Within r²SCAN+rVV10, CsGeICl2 (space group Cm) is found to have a conventional cell volume of 354.6 Å³ and a number of atoms in the cell of 10.
Within DFT (PBEsol), monoclinic CoPt2NiGe4 (cobalt platinum nickel germanide) (space group #6) is found to have a volume of the unit cell of 116.1 Å³, a number of formula units Z of 1 and a volume per atom of 14.51 Å³.
Within WC, tetragonal GaAlP2 (gallium aluminum phosphide) (space group #115) is found to have a cell volume V of 81.17 Å³ and a number of atoms in the cell of 4.
NaZn2 (space group P6/mmm) was studied in SevenNet-0 (machine-learned potential) (remark: doubtful: it relaxed to a cell whose proportions differ from the given one's by over 8%), where its unit cell volume (3 atoms) equals 60.23 Å³.
Within r²SCAN+rVV10, Ag3MnF7 (space group P4/mnc) is found to have a unit cell volume (Z = 4) of 577.7 Å³ and a volume per atom of 13.13 Å³.
AuSb3S (space group P21/m) was studied in r²SCAN+rVV10, where its cell volume V (10 atoms) equals 250.0 Å³.
Fe2Co3Pt (space group Cmmm) was studied in SevenNet-0 (machine-learned potential), where its cell volume equals 142.1 Å³, its number of formula units Z equals 2 and its volume per atom equals 11.84 Å³.
Mn2NiBe (space group Pmma) was studied in r²SCAN+rVV10, where its volume of the conventional unit cell (Z = 2) equals 92.40 Å³.